C16H10N2OS in P-1 | HSE06 | calculated least direct gap: 2.49 eV | calculated band gap with spin-orbit coupling: 2.49 eV
NH4FrF2 in Pnma | HSE06 | calculated least direct gap: 7.34 eV | calculated band gap with spin-orbit coupling: 7.00 eV | calculated least direct gap with spin-orbit coupling: 7.08 eV
CdBeTe2 in Pna2_1 | HSE06 | calculated least direct gap: 2.73 eV | calculated band gap with spin-orbit coupling: 2.41 eV
NaCu3ZrTe4 in P-43m | r²SCAN+rVV10 | calculated least direct gap: 2.11 eV | calculated band gap with spin-orbit coupling: 1.68 eV
RbInO in C2/m | HSE06 | calculated least direct gap: 1.71 eV | calculated band gap with spin-orbit coupling: 1.11 eV
Ba3AlN3 in P-1 | HSE06 | calculated least direct gap: 2.27 eV | calculated band gap with spin-orbit coupling: 2.26 eV | density: 5.64 g/cm³ | energy above competing phases: 93 meV/atom
Cs2Na2USe4 in C2/m | r²SCAN+rVV10 | calculated least direct gap: 0.98 eV | calculated band gap with spin-orbit coupling: 0.80 eV
CuAuI2 in Pm | HSE06 | calculated least direct gap: 1.09 eV | calculated band gap with spin-orbit coupling: 1.00 eV | calculated least direct gap with spin-orbit coupling: 1.00 eV
SrCdGeSe4 in Ama2 | HSE06 | calculated least direct gap: 2.34 eV | calculated band gap with spin-orbit coupling: 2.31 eV [measured: band gap = 1.9 eV (orthorhombic)]
Ca3Ga2Sn2GeO12 in I4_1/acd | HSE06 | calculated least direct gap: 4.52 eV | density: 5.10 g/cm³ | energy above competing phases: -36 meV/atom
BaLaAgSe3 in Cmcm | HSE06 | calculated least direct gap: 2.55 eV | calculated band gap with spin-orbit coupling: 2.18 eV
La2HgO4 in C2/m | r²SCAN | calculated least direct gap: 2.98 eV